Within r2SCAN+rVV10 with HSE06 band edges, a sulfur vacancy in monoclinic PdGeSeS2 in C2/m (site 4i at 0.13 0 0.96, in the growth that favours it most) is found to have a formation energy with Fermi level at valence band top (charge +2) of 0.92 eV, a formation energy with Fermi level at valence band top (charge +1) of 1.86 eV, a formation energy with Fermi level at valence band top (charge 0) of 1.77 eV, a formation energy with Fermi level at valence band top (charge -1) of 3.06 eV and a formation energy with Fermi level at valence band top (charge -2) of 4.81 eV. Substitutional phosphorus on the silicon site in monoclinic La2Ti2SiO9 in C2/m (in the growth that favours it most) was studied in r2SCAN with HSE06 band edges (remark: further charges may be stable), where its formation energy with Fermi level at valence band top (charge +1) equals -3.45 eV. A selenium vacancy in orthorhombic Ge4Se9 in Pca21 (site 4a at 0.15 0.3 0.09, in the growth that favours it most) was studied in r2SCAN+rVV10 with HSE06 band edges (remark: further charges may be stable), where its formation energy with Fermi level at valence band top (charge 0) equals 1.20 eV, its formation energy with Fermi level at valence band top (charge -1) equals 2.91 eV and its formation energy with Fermi level at valence band top (charge -2) equals 4.77 eV. A selenium vacancy in cubic bismuth rhodium selenide BiRhSe in P213 (in the growth that favours it most) was studied in r2SCAN with HSE06 band edges (remark: further charges may be stable), where its formation energy with Fermi level at valence band top (charge +2) equals 1.50 eV, its formation energy with Fermi level at valence band top (charge +1) equals 1.73 eV and its formation energy with Fermi level at valence band top (charge 0) equals 1.96 eV. Substitutional tin on the indium site in monoclinic bismuth indium gallium sulfide BiIn2GaS6 in P21/m (site 2e at 0.45 0.25 0.36, in the growth that favours it most) was studied in r2SCAN+rVV10 with HSE06 band edges, where its formation energy with Fermi level at valence band top (charge +1) equals -1.39 eV and its formation energy with Fermi level at valence band top (charge -1) equals 2.63 eV. Within r2SCAN with HSE06 band edges, interstitial H in GaVO4 in C2/m (in the growth that favours it most) is found to have a formation energy with Fermi level at valence band top (charge +1) of -2.14 eV, a formation energy with Fermi level at valence band top (charge 0) of 0.52 eV and a formation energy with Fermi level at valence band top (charge -1) of 4.88 eV. Within r2SCAN with HSE06 band edges, F on O's site in Li2Mg2(SO4)3 in Pbcn (site 8d at 0.06 0.45 0.64, in the growth that favours it most) is found to have a formation energy with Fermi level at valence band top (charge +1) of -1.45 eV, a formation energy with Fermi level at valence band top (charge 0) of 1.11 eV and a formation energy with Fermi level at valence band top (charge -1) of 4.99 eV. A tin vacancy in orthorhombic magnesium tin sulfide Mg2SnS4 in Pnma (in the growth that favours it most) was studied in r2SCAN with HSE06 band edges (remark: further charges may be stable), where its formation energy with Fermi level at valence band top (charge +2) equals -0.66 eV, its formation energy with Fermi level at valence band top (charge +1) equals 1.19 eV, its formation energy with Fermi level at valence band top (charge 0) equals 2.64 eV, its formation energy with Fermi level at valence band top (charge -1) equals 5.18 eV, its formation energy with Fermi level at valence band top (charge -2) equals 7.18 eV and its formation energy with Fermi level at valence band top (charge -3) equals 9.64 eV. Within r2SCAN with HSE06 band edges, interstitial vanadium in monoclinic iridium vanadium oxide IrV3O9 in C2/c (in the growth that favours it most) is found to have a formation energy with Fermi level at valence band top (charge +3) of 2.39 eV. Within r2SCAN+rVV10 with HSE06 band edges, N on Se's site in W7MoSe16 in P-6m2 (site 6n at 0.83 0.17 0.13, in the growth that favours it most) is found to have a formation energy with Fermi level at valence band top (charge 0) of 1.44 eV and a formation energy with Fermi level at valence band top (charge -1) of 1.77 eV. Within r2SCAN with HSE06 band edges, substitutional chromium on the lead site in orthorhombic rubidium lead oxide Rb2PbO3 in Pnma (in the growth that favours it most) (remark: further charges may be stable) is found to have a formation energy with Fermi level at valence band top (charge +1) of -0.35 eV and a formation energy with Fermi level at valence band top (charge 0) of 1.77 eV. Substitutional chlorine on the oxygen site in orthorhombic CaP4O11 in Cmce (site 8f at 0 0.13 0.4, in the growth that favours it most) was studied in r2SCAN with HSE06 band edges, where its formation energy with Fermi level at valence band top (charge +1) equals -2.25 eV, its formation energy with Fermi level at valence band top (charge 0) equals 1.99 eV and its formation energy with Fermi level at valence band top (charge -1) equals 5.93 eV. Within r2SCAN with HSE06 band edges, interstitial Mg in Mg3ZnS4 in P-43m (in the growth that favours it most) (remark: further charges may be stable) is found to have a formation energy with Fermi level at valence band top (charge +2) of -2.64 eV, a formation energy with Fermi level at valence band top (charge +1) of 0.65 eV and a formation energy with Fermi level at valence band top (charge 0) of 3.94 eV. Within r2SCAN with HSE06 band edges, a tantalum vacancy in alumotantite (aluminium tantalate) (in the growth that favours it most) is found to have a formation energy with Fermi level at valence band top (charge 0) of 8.69 eV, a formation energy with Fermi level at valence band top (charge -1) of 10.61 eV, a formation energy with Fermi level at valence band top (charge -2) of 12.54 eV, a formation energy with Fermi level at valence band top (charge -3) of 14.22 eV, a formation energy with Fermi level at valence band top (charge -4) of 16.22 eV and a formation energy with Fermi level at valence band top (charge -5) of 18.28 eV. Within r2SCAN with HSE06 band edges, an oxygen vacancy in monoclinic BaHI3O9 in P21/c (site 4e at 0.23 0.63 0.49, in equilibrium with the phases into which the crystal would decompose) (remark: further charges may be stable) is found to have a formation energy with Fermi level at valence band top (charge +2) of -1.73 eV, a formation energy with Fermi level at valence band top (charge +1) of -0.11 eV and a formation energy with Fermi level at valence band top (charge 0) of 1.56 eV. Within r2SCAN+rVV10 with HSE06 band edges, substitutional fluorine on the tellurium site in monoclinic Mg2Cd2TeSe3 in C2 (in the growth that favours it most) (remark: further charges may be stable) is found to have a formation energy with Fermi level at valence band top (charge +1) of -0.12 eV and a formation energy with Fermi level at valence band top (charge -1) of 3.43 eV.